DFT results

Within DFT-r2SCAN, HgO6Pd3 in Cmmm, No. 65 is found to have a formation enthalpy of -0.5 eV atom⁻¹.